At the MACE-MPA-0+D3(BJ) (machine-learned potential) level, HgBr in I4/mmm shows a unit cell volume of 252.6 Å³, a number of atoms in the cell of 8 and a volume per atom of 31.58 Å³.